Calculated properties

cubic WFeGe (F-43m, #216) by HSE06 => calculated electronic band gap 0.83 eV
orthorhombic Ca2Mn2N3H (Cmcm, #63) by r2SCAN => shear modulus 59 GPa, Young's modulus of elasticity 149 GPa